Compound & Symmetry & Method & Resistivity from phonons at 300 K (in the basal plane) [μΩ cm] & Resistivity from phonons at 300 K (along c) [μΩ cm] & Electron-phonon coupling constant λ & Electrons' mean free path at 300 K [nm] \\
\hline
trigonal TaNb2Ti2N5 & P3m1, no. 156 & r2SCAN meta-GGA & 46.84 & 284.2 & 0.617 & 4.159 \\